formula, symmetry, method, result
Mg2Zn5Ga4, Immm, r2SCAN meta-GGA, imaginary part of the interband dielectric function at 3 eV 14; imaginary part of the interband dielectric function at 5 eV 2.4
Mg-Pt-Zn compound Mg5Pt4Zn4, I4/m, r2SCAN meta-GGA, imaginary part of the interband dielectric function at 0.5 eV 151; imaginary part of the interband dielectric function at 0.75 eV 83; imaginary part of the interband dielectric function at 1 eV 40; imaginary part of the interband dielectric function at 1.25 eV 28; imaginary part of the interband dielectric function at 1.5 eV 22; imaginary part of the interband dielectric function at 2 eV 15
Y-Sn compound Y2Sn, Pnma, r2SCAN meta-GGA, imaginary part of the interband dielectric function at 0.5 eV 34; imaginary part of the interband dielectric function at 0.75 eV 36; imaginary part of the interband dielectric function at 1 eV 29; imaginary part of the interband dielectric function at 1.25 eV 22; imaginary part of the interband dielectric function at 1.5 eV 20; imaginary part of the interband dielectric function at 2 eV 19
Ca-Ag-Au-Zn compound CaAgAuZn2, Imm2, r2SCAN meta-GGA, imaginary part of the interband dielectric function at 3 eV 3.7; imaginary part of the interband dielectric function at 5 eV 4.3